Calculated properties

Task: estimate the r2SCAN result for Ti2MoRh (P4/mmm).
Answer: unit-cell volume (Z = 1) 60.16 Å³

Task: estimate the PBEsol result for orthorhombic Mo₂Nb₂BaK₃O₁₂ (Fdd2).
Answer: cell volume (160 atoms) 2005 Å³

Task: estimate the r2SCAN+U+rVV10 result for Ag2VBr6 (C2/c).
Answer: unit cell volume (36 atoms) 1153 Å³ and volume per atom 32.03 Å³

Q: What does PET-OMat-S (machine-learned potential) give for Co4Al3Ge (P4/mmm)?
A: The cell volume V (8 atoms) is 94.26 Å³.